crystal	theory	remark	electron barrier [eV]	hole barrier [eV]
Fm-3m TaC(100) on Pbam Bi2Al4O9(010)	r2SCAN+rVV10 with HSE06 band edges	this method failed a lab check: a barrier's change between two metals on one substrate	0.770	3.09